Computed values

We ran PBE+D3(BJ) on InGaSe$_{2}$Te [R3m] and found that its volume of the conventional unit cell (hexagonal axes, 15 atoms) is 369.0 Å³.
We ran DFT (r2SCAN) on NaIn$_{4}$ [I4/mmm] and found that its unit cell volume is 285.2 Å³ and its number of formula units Z is 2.
When ZrTa$_{2}$Mo$_{6}$ [P$\bar{3}$1m] is calculated with DFT-PBEsol, the cell volume V is 146.5 Å³ and the number of atoms in the cell is 9.
We ran rVV10 on Mo$_{2}$Sn$_{2}$PtS$_{10}$ [P$\bar{3}$m1] and found that its unit cell volume is 310.2 Å³ and its number of atoms in the cell is 15.